Simulation summary

ScZn₂SbO₆ (R3), +2.4% uniaxial strain parallel to [0001] by hybrid DFT (HSE06) => computed band gap 4.41 eV
MgPb₃Se₄ (P4̄3m) by DD-r2SCANH => computed band gap 1.55 eV
KInSe (Cmcm), (100) surface, 12.1 Å film by optB88-vdW => computed band gap 0.00 eV
Sr₂MgS₃ (Pnma) by DFT (r2SCAN) => computed band gap 3.00 eV
BaAu₂SnS₄ (C222₁) by DD-RSH-CAM with spin-orbit coupling => computed band gap 1.75 eV
CdZn4S2Se3 (R3m), -1.2% biaxial strain in the (0001) plane by mBJ => computed band gap 2.67 eV
Cd₆SnS₃Se₄ (Cm) by TM => computed band gap 0.00 eV
Zn3GaN3 (P21/c) by DFT (r2SCAN) => computed band gap 0.45 eV
Zr₃Ru₂Si₄ (C2/m) by hybrid DFT (HSE06) => computed band gap 0.00 eV
Cu₄AgAl₅ (P4/mmm), uniaxial ε_[110] = +2.4%, ε⊥ = 0 by HSEsol => computed band gap 0.00 eV
K₄PtO₄ (I4/m) by hybrid DFT (HSE06) => computed band gap 0.96 eV
C₆H₁₄Cl₂N₂O₂Pt (Pc) by hybrid DFT (HSE06) => computed band gap 4.43 eV